At the r²SCAN level, AgRhIO6 (space group P-31c) shows a DOS at E_F of 0.31 per eV per atom.
According to r²SCAN, Y3Fe2Ge3 (space group Cmcm) has a N_4d(E_F) of Y in states/(eV·Y atom) of 0.46, a N_3d(E_F) of Fe in states/(eV·Fe atom) of 0.84, a N_4s(E_F) of Ge in states/(eV·Ge atom) of 0.014 and a N_4p(E_F) of Ge in states/(eV·Ge atom) of 0.11.
According to r²SCAN, HfNb2 (space group Fd-3m) (remark: metallic, and in good metals electrons carry most of the heat) has a K/μ of 5.75, a longitudinal wave speed c_L of 4.27 km/s, a transverse acoustic velocity of 1.60 km/s, an average acoustic velocity of 1.82 km/s, a characteristic Debye temperature Θ of 200 K and a minimal lattice thermal conductivity (k_min) of 0.57 W/mK.
According to r²SCAN, Ca3PdCu8 (space group R3m) has a nearest-neighbour spacing d(Cu–Cu) of 2.51 Å, a first-neighbor distance r(Pd–Cu) of 2.82 Å and a first-neighbor distance r(Ca–Cu) of 2.83 Å.
According to r2SCAN+rVV10, Mg2HgCdSe4 (space group I-42m) has a maximum phonon frequency of 317 cm^-1, a highest long-wavelength LO phonon frequency ω_LO of 317 cm^-1, a mean phonon frequency of 153 cm^-1, a T_D derived from the average phonon frequency of 293 K, a maximum phonon gap of 69 cm^-1 and a zero-point energy of 28.4 meV/atom.
According to r2SCAN with HSE06 band edges, Sb on Ge's site in kesterite Cu2ZnGeS4 (space group I-4) has a ZPL (e⁻ capture at q = +1) of 1.05 eV, a relaxation energy for electron capture in charge state +1 of 0.27 eV, a ⟨ħω⟩ (e⁻ capture, initial q = +1) of 39 meV, a Huang–Rhys factor S (lower bound, electron capture, q = +1) of 6.9, a classical activation energy for non-radiative electron capture by a centre of charge +1 of 0.57 eV and a peak emission energy E_em for electron capture at charge +1 (if radiative) of 0.78 eV.
At the HSE level, Ti2TeSe (space group P21/c) shows a theoretical minimum vertical gap between the valence and conduction bands of 0.58 eV.
According to r2SCAN+rVV10 with HSE06 band edges, N incorporated on the Se sublattice in Sr2Ge2Se5 (space group P21/c) (4e site (0.1, 0.09, 0.94)) has a number of unpaired electrons in the +1 charge state of 0.00, a number of unpaired electrons in the 0 charge state of 1 and a number of unpaired electrons in the -1 charge state of 0.00.
According to r2SCAN0, Cd3PbSeTe3 (space group P3m1) has a theoretical minimum vertical band gap of 2.106 eV.
According to r²SCAN, the Y2AuAl6Si4 (0001) surface (space group R-3m) (outermost layer Al, subsurface Si) has a vacuum work function of 4.14 eV.
According to r2SCAN+rVV10, a PdCoO2 (01-15)/Bi2Se3 (0001) stack (remark: this method failed a lab check: work of separation) has a separation work of 1.33 J/m².
At the r2SCAN+SOC level, 6H-perovskite Ba3CaRu2O9 shows a magnetocrystalline anisotropy energy of 0.14 meV per magnetic atom.
At the GGA-PBEsol level, TiRh2Si (space group I4/mmm) shows a unit-cell parameter a of 3.912 Å, a c-axis lattice parameter of 7.015 Å, a ρ_calc of 8.715 g/cc, a mean nearest-neighbor separation of 2.627 Å and an average distance between Rh and its 12 nearest neighbours of 2.674 Å.
At the GGA-PBEsol level, Cs5AgBr4 (space group I4/mmm) shows a frequency of the lowest Γ-point optical mode (negative values denote imaginary frequencies) of 13.80 cm^-1, an average electronic part of the relative permittivity of 3.157 and a long-wavelength index of refraction (isotropic average) of 1.777.
According to r²SCAN, rhombohedral neodymium aluminate has a strongest infrared line wavenumber of 439 cm^-1, a band strength A of the most intense IR absorption of 1855 km/mol, a ΣI_IR of 4443 km/mol and a highest polar longitudinal optical phonon frequency of 751 cm^-1.
At the r²SCAN level, La2Cu4Sn3Ge (space group P-4m2) shows an electric field gradient V_zz at La of 3.45 ×10²¹ V/m², an EFG asymmetry parameter η at the La site of 0.30, an absolute value of the nuclear quadrupole coupling constant of lanthanum of 17.2 MHz, a highest nuclear quadrupole resonance frequency of lanthanum of 3.65 MHz, an electric field gradient V_zz at Ge of -11.7 ×10²¹ V/m² and an EFG asymmetry parameter η at the Ge site of 0.00.